At the HSE06 level, In2SeS2 in P-3m1 shows a complexity factor of the electrons in HSE06 of 3.5, an electron mass in HSE06, in the lightest direction of 0.22 mₑ, an electron mass in HSE06, in the heaviest direction of 0.39 mₑ, an assured complexity factor of the electrons in HSE06 of 3.5, an assured density-of-states mass of the electrons in HSE06 of 0.60 mₑ and a least vertical distance from the electrons' band to the next, near its edge, in HSE06, up to 5 eV of 3.08 eV.

According to HSE06, ZnO in F-43m has a complexity factor of the electrons in HSE06 of 1, an electron mass in HSE06, in the lightest direction of 0.25 mₑ, an electron mass in HSE06, in the heaviest direction of 0.25 mₑ, an assured complexity factor of the electrons in HSE06 of 1 and an assured density-of-states mass of the electrons in HSE06 of 0.25 mₑ.